Calculated properties

compound; space group; functional; energy above the ground-state hull [meV per atom]; cohesive energy per atom [eV/atom]; DOS at EF [per eV per atom]; bare Sommerfeld coefficient [mJ/(mol K²)]; density [g/cm^3]; ΔEf with SOC [eV/atom]
Ac2Ni2Se (actinium nickel selenide); R-3m; r²SCAN+rVV10; 0.0; 5.04; 0.82; 9.70; 8.60; -1.004
Cs2Sb3O8; C2/m; DFT (r2SCAN); 111; 4.01; 0.13; 3.9; 5.18; -1.564